Calculated properties

[r²SCAN] Y6CP2 (P21/c): density of electronic states at εF = 0.42 per eV per atom